Formula; Space group; Case; Theory; Remark; Result
B4 ZnO; -; O_i center; r²SCAN with HSE06 band edges; further charges may be stable; "ZPL energy for hole capture by the -2 charge state 2.30 eV; structural relaxation energy after a defect of charge -2 captures a hole 0.61 eV; average phonon energy for hole capture in charge state -2 49 meV; lower-bound Huang-Rhys factor for capture of a hole by the defect with charge -2 12.5; crossing-point barrier for nonradiative multiphonon hole capture by the center in charge state -2 1.17 eV; photoluminescence peak energy for radiative recombination of a valence-band hole with the defect in charge state -2 1.69 eV"
Tm6UO12; R-3; interstitial H; r²SCAN with HSE06 band edges; further charges may be stable; "ZPL energy for hole capture by the 0 charge state 2.68 eV; structural relaxation energy after a defect of charge 0 captures a hole 0.72 eV; average phonon energy for hole capture in charge state 0 77 meV; lower-bound Huang-Rhys factor for capture of a hole by the defect with charge 0 9.4; crossing-point barrier for nonradiative multiphonon hole capture by the center in charge state 0 1.34 eV; photoluminescence peak energy for radiative recombination of a valence-band hole with the defect in charge state 0 1.96 eV"
SiSeS; P21/c; P on Si's site; r²SCAN+rVV10 with HSE06 band edges; -; "ZPL energy for hole capture by the 0 charge state 1.92 eV; structural relaxation energy after a defect of charge 0 captures a hole 0.87 eV; average phonon energy for hole capture in charge state 0 28 meV; lower-bound Huang-Rhys factor for capture of a hole by the defect with charge 0 31.0; crossing-point barrier for nonradiative multiphonon hole capture by the center in charge state 0 0.31 eV; photoluminescence peak energy for radiative recombination of a valence-band hole with the defect in charge state 0 1.04 eV"
hexagonal delafossite CuScO2; -; Cu_Sc center; r²SCAN with HSE06 band edges; -; ZPL energy for hole capture by the -2 charge state 2.25 eV
Sr2Zr3O8; C2/m; V_O center, Wyckoff site 4i, x = 0.4, y = 0, z = 0.55; r²SCAN with HSE06 band edges; further charges may be stable; "ZPL energy for hole capture by the +1 charge state 3.43 eV; structural relaxation energy after a defect of charge +1 captures a hole 1.15 eV; average phonon energy for hole capture in charge state +1 49 meV; lower-bound Huang-Rhys factor for capture of a hole by the defect with charge +1 23.6; crossing-point barrier for nonradiative multiphonon hole capture by the center in charge state +1 1.12 eV; photoluminescence peak energy for radiative recombination of a valence-band hole with the defect in charge state +1 2.27 eV"
Sr3B6O11F2; P21; V_Sr center, 2a (0.44, 0.64, 0.47); r²SCAN with HSE06 band edges; -; "zero-phonon line (ZPL) for electron capture at q = -1 4.94 eV; lattice reorganization energy λ (e⁻ capture, initial q = -1) 1.53 eV; mean phonon energy ħω for electron capture at q = -1 108 meV; classical barrier for nonradiative electron capture in the -1 charge state 1.90 eV; PL band maximum ħω_max for radiative capture of a CBM electron in charge state -1 3.41 eV; photoluminescence linewidth at 300 K for recombination of a conduction-band electron with the defect in charge state -1 0.97 eV"
Ge(SO3)2; P21/c; C_O center, crystallographic site 4e, x/a = 0.28, y/b = 0.17, z/c = 0.97; r²SCAN with HSE06 band edges; -; "zero-phonon line (ZPL) for electron capture at q = +1 2.54 eV; lattice reorganization energy λ (e⁻ capture, initial q = +1) 1.08 eV; mean phonon energy ħω for electron capture at q = +1 75 meV; classical barrier for nonradiative electron capture in the +1 charge state 0.49 eV; PL band maximum ħω_max for radiative capture of a CBM electron in charge state +1 1.46 eV; photoluminescence linewidth at 300 K for recombination of a conduction-band electron with the defect in charge state +1 0.71 eV"
2H-MoS2; P63/mmc; interstitial H; HSE06 hybrid DFT; -; "ZPL energy for hole capture by the 0 charge state 1.01 eV; structural relaxation energy after a defect of charge 0 captures a hole 0.66 eV"
chalcopyrite-type ZnGeP2; -; P_Ge center; r²SCAN with HSE06 band edges; -; "ZPL energy for hole capture by the 0 charge state 1.49 eV; structural relaxation energy after a defect of charge 0 captures a hole 0.32 eV; average phonon energy for hole capture in charge state 0 32 meV; lower-bound Huang-Rhys factor for capture of a hole by the defect with charge 0 10.2; crossing-point barrier for nonradiative multiphonon hole capture by the center in charge state 0 1.07 eV; photoluminescence peak energy for radiative recombination of a valence-band hole with the defect in charge state 0 1.17 eV"
2H-WSe2; P63/mmc; W vacancy; r²SCAN+rVV10 with HSE06 band edges; -; "zero-phonon line (ZPL) for electron capture at q = 0 0.99 eV; lattice reorganization energy λ (e⁻ capture, initial q = 0) 0.08 eV; PL band maximum ħω_max for radiative capture of a CBM electron in charge state 0 0.91 eV; photoluminescence linewidth at 300 K for recombination of a conduction-band electron with the defect in charge state 0 0.15 eV"
ordered Sc0.25Ga0.75N; Cm; Ga_N center, 2a (0.31, 0, 0.3); HSE06 hybrid DFT; further charges may be stable; "ZPL energy for hole capture by the +1 charge state 1.80 eV; average phonon energy for hole capture in charge state +1 57 meV; emission linewidth at 300 K for hole capture by the +1 charge state 0.49 eV"
Sb2S3; C2/m; Sb on S's site, site 4i at 0.43 0 0.15; r²SCAN+rVV10 with HSE06 band edges; -; "ZPL energy for hole capture by the -1 charge state 1.11 eV; structural relaxation energy after a defect of charge -1 captures a hole 0.17 eV; photoluminescence peak energy for radiative recombination of a valence-band hole with the defect in charge state -1 0.94 eV; emission linewidth at 300 K for hole capture by the -1 charge state 0.22 eV"